Crystal; Theory; Hole barrier from GaN into MgS [eV]; Electron barrier from MgS into GaN [eV]
hexagonal GaN(101̄0)/cubic MgS(100) junction; r2SCAN+rVV10 with HSE06 band edges; -0.0988; -0.734